First-principles data

Crystal  Space group  Case  Theory  Remark  Result
tetragonal BaO$_2$  -  Cl$_{O}$, reservoirs: phases into which the host would decompose  r2SCAN with HSE06 band edges  -  defect formation energy of the +1 charge state for E$_F$ at the valence band edge 1.48 eV; defect formation energy of the -1 charge state for E$_F$ at the valence band edge 5.10 eV
SrMg$_2$As$_2$  P$\bar{3}$m1  Mn$_{Mg}$, defect formation energy minimized over growth conditions  r2SCAN+rVV10 with HSE06 band edges  further charges may be stable  defect formation energy of the -1 charge state for E$_F$ at the valence band edge 2.09 eV; defect formation energy of the -2 charge state for E$_F$ at the valence band edge 4.39 eV
PbSnTe2  R3m  Pb vacancy, in the growth that favours it most  r2SCAN+rVV10 with HSE06 band edges  -  defect formation energy of the 0 charge state for E$_F$ at the valence band edge 0.08 eV; defect formation energy of the -1 charge state for E$_F$ at the valence band edge 0.09 eV; defect formation energy of the -2 charge state for E$_F$ at the valence band edge 0.11 eV
Sr$_3$Al$_3$Ge$_2$SbO$_{14}$  P321  V$_{Al}$, defect formation energy minimized over growth conditions  r2SCAN with HSE06 band edges  -  defect formation energy of the -3 charge state for E$_F$ at the valence band edge 13.40 eV
t-ZrO$_2$  -  Co$_{Zr}$, defect formation energy minimized over growth conditions  r2SCAN with HSE06 band edges  further charges may be stable  defect formation energy of the 0 charge state for E$_F$ at the valence band edge 2.59 eV; defect formation energy of the -1 charge state for E$_F$ at the valence band edge 4.18 eV; defect formation energy of the -2 charge state for E$_F$ at the valence band edge 6.68 eV
Bi3B5O12  Pnma  Cl on O's site, site 4c at 0.34 0.25 0.15, in the growth that favours it most  r2SCAN+rVV10 with HSE06 band edges  -  defect formation energy of the +1 charge state for E$_F$ at the valence band edge -0.89 eV; defect formation energy of the 0 charge state for E$_F$ at the valence band edge 2.62 eV; defect formation energy of the -1 charge state for E$_F$ at the valence band edge 6.73 eV
AgSbF6  Ia-3  S on F's site, in the growth that favours it most  r2SCAN with HSE06 band edges  further charges may be stable  defect formation energy of the 0 charge state for E$_F$ at the valence band edge 1.53 eV; defect formation energy of the -1 charge state for E$_F$ at the valence band edge 3.79 eV
MgTa$_2$O$_6$  Pbcn  Li$_{Mg}$, defect formation energy minimized over growth conditions  r2SCAN with HSE06 band edges  further charges may be stable  defect formation energy of the +1 charge state for E$_F$ at the valence band edge 3.17 eV; defect formation energy of the 0 charge state for E$_F$ at the valence band edge 2.47 eV; defect formation energy of the -1 charge state for E$_F$ at the valence band edge 3.36 eV